r2SCAN+D3(BJ)-ATM predicts that CuGaC4PN3 (space group No. 160) has a cell volume (hexagonal axes, 30 atoms) of 641.9 Å³ and a volume per atom of 21.40 Å³. r2SCAN meta-GGA gives Ag2InGaSe2Te2 (space group No. 5) a unit cell volume of 469.3 Å³, a number of formula units Z of 2 and a volume per atom of 29.33 Å³. PET-OMat-S+D3(BJ) (machine-learned potential) gives InGaTe2 (space group No. 186) a cell volume of 260.2 Å³ and a number of formula units Z of 2. r2SCAN meta-GGA gives In (space group R-3m) a cell volume (hexagonal axes) of 1178 Å³, a number of atoms in the cell of 36 and a volume per atom of 32.71 Å³. SCAN predicts that silicon has a unit-cell volume (8 atoms) of 160.4 Å³. HSE06 hybrid DFT gives Hf2Mo (space group No. 12) a cell volume (12 atoms) of 238.2 Å³. HSE06 hybrid DFT predicts that Cr3AlN2 (space group No. 194) has a unit cell volume of 134.4 Å³ and a number of atoms in the cell of 12. DFT (PBE) gives TlAlF4 (space group I-42m) a unit cell volume (12 atoms) of 253.9 Å³. r2SCAN meta-GGA gives AgSbTe2 (space group R-3m) a unit cell volume (hexagonal axes, Z = 3) of 340.4 Å³. r2SCAN+rVV10 predicts that Ta5Ru (space group No. 12) has a volume of the unit cell (Z = 2) of 203.8 Å³. r2SCAN meta-GGA predicts that Ca2Ag3TaO6 (space group C2/m) has a cell volume V (24 atoms) of 367.2 Å³. MACE-MPA-0 (machine-learned potential) predicts that trigonal dititanium carbide (space group No. 166) has a volume of the conventional unit cell (hexagonal axes, 9 atoms) of 118.4 Å³. r2SCAN meta-GGA predicts that Ca4Au3In (space group No. 47) has a volume of the unit cell (8 atoms) of 196.8 Å³. r2SCAN meta-GGA predicts that Hf2TiRh3 (space group No. 123) has a unit cell volume (6 atoms) of 98.01 Å³ and a volume per atom of 16.34 Å³. AM05 gives Cd2HgZnS4 (space group No. 156) a unit cell volume (8 atoms) of 192.9 Å³. DFT (PBEsol) predicts that Sn3GeO8 (space group No. 3) has a unit-cell volume of 135.2 Å³, a number of formula units Z of 1 and a volume per atom of 11.26 Å³. r2SCANh gives NaCl-type neodymium nitride a conventional cell volume (Z = 4) of 136.9 Å³ and a volume per atom of 17.11 Å³. GFN1-xTB (tight binding) predicts that Ge5Sn3 (space group No. 25) has a unit cell volume of 216.8 Å³ and a number of atoms in the cell of 8. DFT (PBE) gives Ti4AlN3 (space group P63/mmc) a volume of the conventional unit cell (16 atoms) of 182.3 Å³. Stillinger-Weber (force field) predicts that Cd4HgZnTe6 (space group P3m1) has a cell volume V of 394.7 Å³ and a number of formula units Z of 1. r2SCAN+D4 gives hanawaltite (Hg7O3Cl2) a cell volume (48 atoms) of 1069 Å³. DFT (PBEsol) predicts that alpha-quartz silica has a cell volume V of 115.5 Å³ and a number of atoms in the cell of 9. DFT-LDA predicts that CsPbInCl6 (space group P312) has a volume of the unit cell of 301.5 Å³ and a number of atoms in the cell of 9. SevenNet-l3i5 (machine-learned potential) predicts that ZrSO5 (space group No. 62) has a volume of the conventional unit cell of 465.5 Å³ and a number of formula units Z of 4.